Simulation summary

r2SCAN predicts that Mg5ZnSSe5 in R3 has a volume of the conventional unit cell (hexagonal axes, 36 atoms) of 899.6 Å³.
r2SCAN+rVV10 predicts that GeS2 in P41212 has a unit-cell volume of 277.0 Å³ and a number of formula units Z of 4.